compound	space group	functional	result
cubic Mn7ScS8	Fm-3m	r²SCAN	modulus of rigidity (G) 48 GPa; Young's modulus 121 GPa
tetragonal NbRh2Pt	P4/mmm	r²SCAN	modulus of rigidity (G) 142 GPa; Young's modulus 365 GPa; Poisson's ratio ν 0.28; calculated density 13.8 g/cm3; bulk modulus (K) 276 GPa; A_U 0.24
tetragonal La2Cu3ZnAl4	P-4m2	r²SCAN	modulus of rigidity (G) 45.5 GPa; Young's modulus 116 GPa; Poisson's ratio ν 0.28; calculated density 5.61 g/cm3; bulk modulus (K) 86.9 GPa; A_U 0.49
tetragonal NiPt	I4/mmm	r²SCAN	modulus of rigidity (G) 93.4 GPa; Young's modulus 248 GPa; Poisson's ratio ν 0.33; calculated density 16 g/cm3; bulk modulus (K) 237 GPa; A_U 0.42